Simulation summary

DFT-r2SCAN gives K5(AsO4)F2 (Amm2) a V_zz at the As nucleus of -0.88 ×10²¹ V/m², an EFG asymmetry parameter η at the As site of 0.14, a magnitude of the As quadrupole coupling constant of 6.63 MHz, a position of the highest-frequency peak in the arsenic NQR spectrum of 3.33 MHz, a V_zz at the F nucleus of -1.37 ×10²¹ V/m² and an EFG asymmetry parameter η at the F site of 0.82.
DFT-r2SCAN predicts that Sn3InPt2Ba2 (Cm) has a V_zz at the In nucleus of 8.42 ×10²¹ V/m², an EFG asymmetry parameter η at the In site of 0.02, a magnitude of the In quadrupole coupling constant of 157 MHz and a position of the highest-frequency peak in the indium NQR spectrum of 26.2 MHz.
DFT-r2SCAN gives pyrite-type RhO2 a V_zz at the Rh nucleus of -5.14 ×10²¹ V/m², an EFG asymmetry parameter η at the Rh site of 0.00, a V_zz at the O nucleus of -8.64 ×10²¹ V/m², an EFG asymmetry parameter η at the O site of 0.00, a magnitude of the O quadrupole coupling constant of 5.35 MHz and a position of the highest-frequency peak in the oxygen NQR spectrum of 1.60 MHz.
DFT-r2SCAN predicts that GaBa4O (P2_1/m) has a V_zz at the Ga nucleus of -4.73 ×10²¹ V/m², an EFG asymmetry parameter η at the Ga site of 0.42, a magnitude of the Ga quadrupole coupling constant of 19.5 MHz, a position of the highest-frequency peak in the gallium NQR spectrum of 10.1 MHz, a V_zz at the O nucleus of 1.69 ×10²¹ V/m² and an EFG asymmetry parameter η at the O site of 0.90.
DFT-r2SCAN gives Y2RhSbO7 (Imma) a V_zz at the Rh nucleus of -7.29 ×10²¹ V/m², an EFG asymmetry parameter η at the Rh site of 0.18, a V_zz at the Sb nucleus of 11.8 ×10²¹ V/m², an EFG asymmetry parameter η at the Sb site of 0.38, a magnitude of the Sb quadrupole coupling constant of 155 MHz and a position of the highest-frequency peak in the antimony NQR spectrum of 45.4 MHz.
r2SCAN+U predicts that TaFeO4 (Pna2_1) has a V_zz at the Fe nucleus of 3.10 ×10²¹ V/m², an EFG asymmetry parameter η at the Fe site of 0.71, a V_zz at the Ta nucleus of 15.9 ×10²¹ V/m², an EFG asymmetry parameter η at the Ta site of 0.60, a magnitude of the Ta quadrupole coupling constant of 1215 MHz and a position of the highest-frequency peak in the tantalum NQR spectrum of 250 MHz.
DFT-r2SCAN gives IrRhCa2Si2 (Ibam) a V_zz at the Ca nucleus of -0.99 ×10²¹ V/m², an EFG asymmetry parameter η at the Ca site of 0.00, a magnitude of the Ca quadrupole coupling constant of 0.972 MHz and a position of the highest-frequency peak in the calcium NQR spectrum of 0.208 MHz.
DFT-r2SCAN predicts that AlCuPdCa (R3m) has a V_zz at the Ca nucleus of -3.49 ×10²¹ V/m², an EFG asymmetry parameter η at the Ca site of 0.00, a magnitude of the Ca quadrupole coupling constant of 3.45 MHz, a position of the highest-frequency peak in the calcium NQR spectrum of 0.738 MHz, a V_zz at the Pd nucleus of 8.96 ×10²¹ V/m² and an EFG asymmetry parameter η at the Pd site of 0.00.
DFT-r2SCAN gives ZnCu2Ni (I-4m2) a V_zz at the Ni nucleus of 1.17 ×10²¹ V/m², an EFG asymmetry parameter η at the Ni site of 0.00, a magnitude of the Ni quadrupole coupling constant of 4.58 MHz, a position of the highest-frequency peak in the nickel NQR spectrum of 2.29 MHz, a V_zz at the Zn nucleus of -1.12 ×10²¹ V/m² and an EFG asymmetry parameter η at the Zn site of 0.00.
DFT-r2SCAN predicts that MoW3V3 (P-1) has a V_zz at the Mo nucleus of -1.85 ×10²¹ V/m², an EFG asymmetry parameter η at the Mo site of 0.19, a magnitude of the Mo quadrupole coupling constant of 0.983 MHz and a position of the highest-frequency peak in the molybdenum NQR spectrum of 0.293 MHz.
DFT-r2SCAN gives In3Y2Ge3 (Pmmm) a V_zz at the Y nucleus of 1.91 ×10²¹ V/m² and an EFG asymmetry parameter η at the Y site of 0.66.
DFT-r2SCAN predicts that AgF (P-6m2) has a V_zz at the Ag nucleus of -5.23 ×10²¹ V/m², an EFG asymmetry parameter η at the Ag site of 0.00, a V_zz at the F nucleus of 4.28 ×10²¹ V/m² and an EFG asymmetry parameter η at the F site of 0.00.
DFT-r2SCAN predicts that Fe2VTa3 (P4/mmm) has a V_zz at the V nucleus of 2.79 ×10²¹ V/m², an EFG asymmetry parameter η at the V site of 0.00, a magnitude of the V quadrupole coupling constant of 3.51 MHz, a position of the highest-frequency peak in the vanadium NQR spectrum of 0.752 MHz, a V_zz at the Fe nucleus of -2.70 ×10²¹ V/m² and an EFG asymmetry parameter η at the Fe site of 0.00.
r2SCAN+rVV10 predicts that YbGeTe3 (P-31m) has a V_zz at the Ge nucleus of -5.02 ×10²¹ V/m², an EFG asymmetry parameter η at the Ge site of 0.08, a magnitude of the Ge quadrupole coupling constant of 23.8 MHz, a position of the highest-frequency peak in the germanium NQR spectrum of 3.96 MHz, a V_zz at the Te nucleus of 47.0 ×10²¹ V/m² and an EFG asymmetry parameter η at the Te site of 0.06.
DFT-r2SCAN gives GaCu4La2Si3 (P-4m2) a V_zz at the La nucleus of 6.10 ×10²¹ V/m², an EFG asymmetry parameter η at the La site of 0.47, a magnitude of the La quadrupole coupling constant of 30.4 MHz, a position of the highest-frequency peak in the lanthanum NQR spectrum of 6.36 MHz, a V_zz at the Ga nucleus of -8.77 ×10²¹ V/m² and an EFG asymmetry parameter η at the Ga site of 0.00.
r2SCAN+rVV10 predicts that PBr3 (Pnma) has a V_zz at the P nucleus of -9.12 ×10²¹ V/m² and an EFG asymmetry parameter η at the P site of 0.00.
DFT-r2SCAN gives Ru3Ba4PoO12 (C2/m) a V_zz at the Po nucleus of -5.42 ×10²¹ V/m² and an EFG asymmetry parameter η at the Po site of 0.30.
DFT-r2SCAN predicts that AlIn2Pd8 (Immm) has a V_zz at the In nucleus of -3.79 ×10²¹ V/m², an EFG asymmetry parameter η at the In site of 0.23, a magnitude of the In quadrupole coupling constant of 70.7 MHz, a position of the highest-frequency peak in the indium NQR spectrum of 11.7 MHz, a V_zz at the Al nucleus of 1.96 ×10²¹ V/m² and an EFG asymmetry parameter η at the Al site of 0.32.
DFT-r2SCAN gives Ir2RhFe (Pmm2) a V_zz at the Fe nucleus of -1.12 ×10²¹ V/m² and a V_zz at the Rh nucleus of -0.91 ×10²¹ V/m².
DFT-r2SCAN predicts that Ir3MgB (P-62m) has a V_zz at the Mg nucleus of 0.94 ×10²¹ V/m², an EFG asymmetry parameter η at the Mg site of 0.72, a magnitude of the Mg quadrupole coupling constant of 4.53 MHz and a position of the highest-frequency peak in the magnesium NQR spectrum of 1.25 MHz.
DFT-r2SCAN gives Ti4CoNi (P4/mcc) a V_zz at the Ti nucleus of 3.84 ×10²¹ V/m², an EFG asymmetry parameter η at the Ti site of 0.76, a magnitude of the Ti quadrupole coupling constant of 23.0 MHz, a position of the highest-frequency peak in the titanium NQR spectrum of 4.62 MHz, a V_zz at the Co nucleus of -4.30 ×10²¹ V/m² and an EFG asymmetry parameter η at the Co site of 0.00.
DFT-r2SCAN gives Rh4RuLa2B4 (Fmmm) a V_zz at the La nucleus of 20.1 ×10²¹ V/m², an EFG asymmetry parameter η at the La site of 0.90, a magnitude of the La quadrupole coupling constant of 100 MHz, a position of the highest-frequency peak in the lanthanum NQR spectrum of 19.6 MHz, a V_zz at the Ru nucleus of 7.81 ×10²¹ V/m² and an EFG asymmetry parameter η at the Ru site of 0.97.
DFT-r2SCAN gives Ni3Sc2 (Immm) a V_zz at the Sc nucleus of -2.40 ×10²¹ V/m², an EFG asymmetry parameter η at the Sc site of 0.36, a magnitude of the Sc quadrupole coupling constant of 12.8 MHz and a position of the highest-frequency peak in the scandium NQR spectrum of 2.70 MHz.
DFT-r2SCAN gives GaCuGeS4 (I-4) a V_zz at the Cu nucleus of 2.09 ×10²¹ V/m², an EFG asymmetry parameter η at the Cu site of 0.00, a magnitude of the Cu quadrupole coupling constant of 11.1 MHz, a position of the highest-frequency peak in the copper NQR spectrum of 5.55 MHz, a V_zz at the Ga nucleus of -0.31 ×10²¹ V/m² and an EFG asymmetry parameter η at the Ga site of 0.00.
r2SCAN+rVV10 predicts that C17H14ClIO2S (P-1) has a V_zz at the S nucleus of -19.3 ×10²¹ V/m², an EFG asymmetry parameter η at the S site of 0.27, a magnitude of the S quadrupole coupling constant of 32.4 MHz, a position of the highest-frequency peak in the sulfur NQR spectrum of 16.4 MHz, a V_zz at the I nucleus of 108 ×10²¹ V/m² and an EFG asymmetry parameter η at the I site of 0.05.
r2SCAN+rVV10 predicts that Rb6I2BrCl2 (C2/m) has a V_zz at the I nucleus of 2.40 ×10²¹ V/m², an EFG asymmetry parameter η at the I site of 0.44, a magnitude of the I quadrupole coupling constant of 40.0 MHz, a position of the highest-frequency peak in the iodine NQR spectrum of 11.6 MHz, a V_zz at the Br nucleus of -2.04 ×10²¹ V/m² and an EFG asymmetry parameter η at the Br site of 0.78.
DFT-r2SCAN gives Pt9Mg2Sb (P4/mmm) a V_zz at the Mg nucleus of -0.05 ×10²¹ V/m², an EFG asymmetry parameter η at the Mg site of 0.00, a magnitude of the Mg quadrupole coupling constant of 0.237 MHz, a position of the highest-frequency peak in the magnesium NQR spectrum of 0.071 MHz, a V_zz at the Sb nucleus of 6.61 ×10²¹ V/m² and an EFG asymmetry parameter η at the Sb site of 0.00.
DFT-r2SCAN predicts that Ga12RuY4 (Im-3m) has a V_zz at the Y nucleus of 2.98 ×10²¹ V/m², an EFG asymmetry parameter η at the Y site of 0.00 and a V_zz at the Ru nucleus of 0.00 ×10²¹ V/m².
DFT-r2SCAN predicts that AuPdZr2 (Pmc2_1) has a V_zz at the Pd nucleus of 7.23 ×10²¹ V/m², an EFG asymmetry parameter η at the Pd site of 0.01, a magnitude of the Pd quadrupole coupling constant of 115 MHz and a position of the highest-frequency peak in the palladium NQR spectrum of 34.6 MHz.
DFT-r2SCAN predicts that RuCeRa2O6 (Fm-3m) has a V_zz at the Ra nucleus of -4.32 ×10²¹ V/m², an EFG asymmetry parameter η at the Ra site of 0.00, a V_zz at the Ru nucleus of -15.3 ×10²¹ V/m², an EFG asymmetry parameter η at the Ru site of 0.00, a magnitude of the Ru quadrupole coupling constant of 170 MHz and a position of the highest-frequency peak in the ruthenium NQR spectrum of 51.1 MHz.
r2SCAN+rVV10 gives BiBa4P (P4/mmm) a V_zz at the Ba nucleus of 1.38 ×10²¹ V/m², an EFG asymmetry parameter η at the Ba site of 0.70, a magnitude of the Ba quadrupole coupling constant of 7.89 MHz, a position of the highest-frequency peak in the barium NQR spectrum of 4.26 MHz, a V_zz at the Bi nucleus of -1.96 ×10²¹ V/m² and an EFG asymmetry parameter η at the Bi site of 0.00.
DFT-r2SCAN gives GaPt5Si (P4/mmm) a V_zz at the Ga nucleus of 0.28 ×10²¹ V/m², an EFG asymmetry parameter η at the Ga site of 0.00, a magnitude of the Ga quadrupole coupling constant of 1.16 MHz, a position of the highest-frequency peak in the gallium NQR spectrum of 0.581 MHz and an EFG asymmetry parameter η at the Si site of 0.00.